Q: What does r2SCAN+rVV10 give for BaSnOTe in Pnma, No. 62?
A: The vibrational entropy (50 K) is 29.2 J/(mol K), the vibrational entropy (100 K) is 70.4 J/(mol K), the vibrational entropy (200 K) is 125.2 J/(mol K), the vibrational entropy (298 K) is 161.2 J/(mol K), the vibrational entropy (600 K) is 228.0 J/(mol K) and the vibrational entropy (1000 K) is 278.4 J/(mol K).